DFT results

We ran DFT-LDA on orthorhombic Mo2 Nb1 Ti1 (space group Imm2) and found that its volume of the unit cell is 125.2 Å³ and its number of atoms in the cell is 8. We ran r²SCAN on TiV2Mo (space group Immm) and found that its volume of the unit cell (8 atoms) is 117.5 Å³. When tetragonal Ag1 In1 Mg2 Se4 (space group I4̄2m) is calculated with PET-OMat-S (machine-learned potential), the volume of the unit cell (Z = 2) is 446.4 Å³. We ran r²SCAN+rVV10 on orthorhombic Ag2 P2 Si1 (space group Ibam) and found that its volume of the unit cell is 373.2 Å³, its number of formula units Z is 4 and its volume per atom is 18.66 Å³.